Computed values

Hf₅N₅Zr in C2/m / r2SCAN / mean atomic volume: 12.7 A^3/atom
AuTe₄Y₅ in I4/m / r2SCAN+rVV10 / mean atomic volume: 28.6 A^3/atom